Simulation summary

DFT-r2SCAN run on Y3Cu11 [No. 71] finished: ρλ figure of merit along the worst transport axis = 20.0 ×10⁻¹⁶ Ω m²
PET-OMAD-S (machine-learned potential) run on ordered Mg0.5Hg0.5S [No. 160] finished: E_f = -0.80 eV per atom
optB88-vdW run on Ba3CaTe4 [Cmmm] (remark: without LO-TO splitting) finished: highest Γ-point phonon frequency = 161 cm⁻¹
DFT-r2SCAN run on TiNb2Pd8 [No. 12] finished: mean atomic volume = 15.4 A^3/atom